DFT (r2SCAN) gives PtSiO4 (space group Cmcm) a unit-cell volume (24 atoms) of 259.7 Å³. PBE+D3(BJ) gives InTe (space group P63/mmc) a unit-cell volume (Z = 4) of 283.4 Å³ and a volume per atom of 35.43 Å³.